Compound; Space group; Theory; Remark; ΔH_mix relative to Ca3MgO4 (Cmmm) and Sr3MgO4 (Cmmm) [meV/atom]
MgCa2SrO4; Cmmm, No. 65; rigid-ion Morse (force field); doubtful: the cell and its end members may not have kept one structure; -11.19